When CaLaAuSi3 [Fmmm, no. 69] is calculated with DFT-r2SCAN, the magnitude of e²qQ/h at the La site is 15.2 MHz and the highest-frequency La NQR line is 3.08 MHz.
When Na$_4$CaGe$_2$Se$_6$ [C2, no. 5] is calculated with r²SCAN+rVV10, the magnitude of e²qQ/h at the Ge site is 25.4 MHz and the highest-frequency Ge NQR line is 4.23 MHz.
We ran DFT-r2SCAN on Ba3CoN3 [P63/m] and found that its magnitude of e²qQ/h at the Co site is 71.1 MHz, its highest-frequency Co NQR line is 15.2 MHz, its principal EFG component V$_{zz}$ at the N site is -1.26 ×10²¹ V/m², its EFG asymmetry (N) is 0.73, its magnitude of e²qQ/h at the N site is 0.620 MHz and its highest-frequency N NQR line is 0.578 MHz.
We ran DFT-r2SCAN on LiVTeO$_6$ [P-31c, no. 163] and found that its magnitude of e²qQ/h at the V site is 1.94 MHz, its highest-frequency V NQR line is 0.415 MHz, its principal EFG component V$_{zz}$ at the Te site is 2.21 ×10²¹ V/m², its EFG asymmetry (Te) is 0.00, its principal EFG component V$_{zz}$ at the O site is 7.93 ×10²¹ V/m² and its EFG asymmetry (O) is 0.43.
We ran DFT-r2SCAN on Na$_3$Cr$_2$TiSe$_6$ [C2/m, no. 12] and found that its magnitude of e²qQ/h at the Ti site is 41.4 MHz and its highest-frequency Ti NQR line is 8.88 MHz.
When Ba$_2$ThTiS$_6$ [C2/m, no. 12] is calculated with r²SCAN+rVV10, the magnitude of e²qQ/h at the Th site is 463 MHz, the highest-frequency Th NQR line is 128 MHz, the principal EFG component V$_{zz}$ at the Ti site is 0.35 ×10²¹ V/m², the EFG asymmetry (Ti) is 0.70, the magnitude of e²qQ/h at the Ti site is 2.08 MHz and the highest-frequency Ti NQR line is 0.422 MHz.
We ran DFT-r2SCAN on Mg4ScNb3N8 [R-3m] and found that its magnitude of e²qQ/h at the Nb site is 22.8 MHz and its highest-frequency Nb NQR line is 3.71 MHz.
We ran r²SCAN+rVV10 on C$_{16}$H$_{12}$O$_2$S$_2$ [P2$_1$/c, no. 14] and found that its magnitude of e²qQ/h at the S site is 31.1 MHz and its highest-frequency S NQR line is 17.8 MHz.
We ran DFT-r2SCAN on BaLa2Mg2In2 [R-3m] and found that its magnitude of e²qQ/h at the La site is 1.04 MHz, its highest-frequency La NQR line is 0.222 MHz, its principal EFG component V$_{zz}$ at the Mg site is 1.84 ×10²¹ V/m², its EFG asymmetry (Mg) is 0.00, its magnitude of e²qQ/h at the Mg site is 8.86 MHz and its highest-frequency Mg NQR line is 2.66 MHz.
We ran DFT-r2SCAN on TiCuGeSi [P4/nmm, no. 129] and found that its magnitude of e²qQ/h at the Cu site is 6.86 MHz, its highest-frequency Cu NQR line is 3.43 MHz, its principal EFG component V$_{zz}$ at the Ge site is 10.9 ×10²¹ V/m², its EFG asymmetry (Ge) is 0.00, its magnitude of e²qQ/h at the Ge site is 51.7 MHz and its highest-frequency Ge NQR line is 8.62 MHz.
We ran DFT-r2SCAN on BaMg2Zr2O7 [I4/mmm] and found that its magnitude of e²qQ/h at the Mg site is 5.29 MHz, its highest-frequency Mg NQR line is 1.59 MHz, its principal EFG component V$_{zz}$ at the Zr site is 0.035 ×10²¹ V/m², its EFG asymmetry (Zr) is 0.00, its magnitude of e²qQ/h at the Zr site is 0.148 MHz and its highest-frequency Zr NQR line is 0.045 MHz.
We ran DFT-r2SCAN on SrCaRhP [Amm2] and found that its magnitude of e²qQ/h at the Ca site is 1.63 MHz, its highest-frequency Ca NQR line is 0.342 MHz, its principal EFG component V$_{zz}$ at the Rh site is -21.4 ×10²¹ V/m², its EFG asymmetry (Rh) is 0.05, its principal EFG component V$_{zz}$ at the P site is 1.80 ×10²¹ V/m² and its EFG asymmetry (P) is 0.29.